r2SCAN+D3(BJ)+SOC predicts that monoclinic TaScS4 [P2/m] has a cell volume V (Z = 1) of 126.3 Å³ and a volume per atom of 21.05 Å³.
PBE predicts that TiVSi4 [Amm2] has a unit cell volume (12 atoms) of 165.6 Å³.
LDA gives monoclinic Ru2FeNb9 [C2/m] a volume of the conventional unit cell of 378.1 Å³ and a number of atoms in the cell of 24.
PBEsol gives monoclinic InAl5As5P [Cm] a unit cell volume of 558.1 Å³, a number of formula units Z of 2 and a volume per atom of 23.25 Å³.
PBEsol gives NbNS [P21/c] a unit cell volume (12 atoms) of 162.7 Å³ and a volume per atom of 13.56 Å³.
PET-OMat-S (machine-learned potential) predicts that trigonal MgCsSbBr6 [P312] has a cell volume of 370.4 Å³ and a number of formula units Z of 1.
PBE predicts that AlNbO4 [P21/c] has a volume of the conventional unit cell of 115.7 Å³ and a number of atoms in the cell of 12.
HSE06 predicts that cubic Al3Cu [Pm-3n] has a cell volume (8 atoms) of 122.4 Å³.
PET-OMat-S (machine-learned potential) gives tetragonal NiS [P4_2/mmc] a unit-cell volume (Z = 2) of 63.34 Å³.
SevenNet-l3i5 (machine-learned potential) predicts that trigonal Ti2Zr3HfN6 [P-3m1] has a unit cell volume of 135.6 Å³ and a number of atoms in the cell of 12.
LDA predicts that Ti3NbAl4 [Pm] has a volume of the conventional unit cell (Z = 1) of 124.4 Å³.
r2SCAN+rVV10 gives rhombohedral NiAuO2 [R-3m] a unit cell volume (hexagonal axes) of 135.0 Å³ and a number of atoms in the cell of 12.
r2SCAN+SOC predicts that Zr5Sn [Cmmm] has a unit cell volume (12 atoms) of 272.8 Å³ and a volume per atom of 22.73 Å³.
r2SCAN+rVV10 gives orthorhombic TlSr2N [Cmcm] a unit cell volume (Z = 4) of 410.7 Å³ and a volume per atom of 25.67 Å³.
PBEsol gives Sn4CdSe5 [I4/m] a conventional cell volume of 513.3 Å³, a number of formula units Z of 2 and a volume per atom of 25.66 Å³.
r2SCAN+U gives FeTiO3 [Immm] a unit cell volume (40 atoms) of 414.0 Å³.